crystal; space group; theory; remark; result
WCo₃; Pm3̄m; optB88-vdW; -; net moment per formula unit 0.71 μB
Ti₅AgSn₃; P6₃/mcm; r2SCAN meta-GGA; the magnetic order is undecided; total magnetic moment per formula unit 2.18 μB
Li₂MnGe; P4/nmm; DFT (PBE); -; total magnetic moment per formula unit 0.00 μB
perovskite gadolinium manganite; -; revPBE; -; net magnetic moment 3.0 μB per formula unit
CsRhPtPb₂; I4̄m2; DFT (PBE); -; net moment per formula unit 0.00 μB
Co₂AgCu₃; P4/mmm; r2SCAN+rVV10; another spin order may be lower; magnetic moment 3.73 μB/formula unit
KZr2AsN2; P-3m1; r2SCAN meta-GGA; -; total magnetic moment 0.00 μB/formula unit
Sc6TcO12; R-3; r2SCAN meta-GGA; the magnetic order is undecided; total spin moment 0.00 μB per formula unit
indium bismuthide; P4/nmm; DFT (PBE); -; magnetic moment 0.00 μB/formula unit
Fe₂Pd₈Ag; C2/m; r2SCAN meta-GGA; -; magnetic moment 9.05 μB/formula unit
SbB₃O₆; C2; r2SCAN+rVV10; -; net moment 0.00 μB/formula unit
RbMnBi; P4/nmm; DD-RSH-CAM; -; magnetic moment 0.00 μB per formula unit